DFT results

With r2SCAN+rVV10, we obtain for SnCaI<sub>4</sub> [C2/m, monoclinic] a rms displacement along one axis at 298 K (Ca) of 0.152 Å, a rms displacement along one axis at 298 K (Sn) of 0.156 Å and a rms displacement along one axis at 298 K (I) of 0.153 Å.